DFT results

SG4 run on rutile SnO2 (P42/mnm) finished: cell volume V = 73.23 Å³, number of formula units Z = 2
r2SCAN meta-GGA run on NbPd2Ag (P4/mmm) finished: cell volume V (Z = 1) = 64.56 Å³